Calculated properties

1. Bi1 O8 Se2 V1 [P21/c]: BLYP (remark: it relaxed far from the starting structure) unit-cell volume 2287 Å³, number of formula units Z 8
2. nickel diselenide (NiSe2) [P-3m1]: rVV10 unit-cell volume (3 atoms) 57.02 Å³, volume per atom 19.01 Å³
3. Ni7 Ta2 [C2/m]: DFT (r2SCAN) unit-cell volume 212.9 Å³, number of atoms in the cell 18
4. In2Ga3P4Sb [R3m]: DFT (LDA) unit-cell volume (hexagonal axes) 701.1 Å³, number of atoms in the cell 30, volume per atom 23.37 Å³
5. IrZn2Sb [Cmc21]: r²SCAN+rVV10 unit-cell volume 2710 Å³, number of atoms in the cell 160
6. Mo6RhAl [Pm-3]: DFT (LDA) unit-cell volume (Z = 1) 117.2 Å³, volume per atom 14.64 Å³
7. FrCoF6 [R-3]: DFT-PBEsol (remark: doubtful: two programs disagree under PBEsol) unit-cell volume (hexagonal axes) 411.3 Å³, number of formula units Z 3
8. In1 S2 Sc1 [R-3m]: hybrid DFT (HSE06) unit-cell volume (hexagonal axes) 273.0 Å³, number of atoms in the cell 12, volume per atom 22.75 Å³
9. SiWO5 [I4mm]: DFT-PBE unit-cell volume 210.2 Å³, number of formula units Z 2
10. CuAu-ordered Ga2PAs [P-4m2]: rev-vdW-DF2 unit-cell volume 88.61 Å³, number of formula units Z 1
11. CeSb [Fm-3m]: DFT-PBEsol unit-cell volume 244.9 Å³, number of formula units Z 4
12. Na2 O6 Si1 [P321]: hybrid DFT (HSE06) unit-cell volume (9 atoms) 109.9 Å³